DFT results

formula & space group & case & theory & change of net moment [μB] \\
\hline
CaV2O6 & C2/m & neutral calcium vacancy, Ca-rich & r²SCAN & 0.0 \\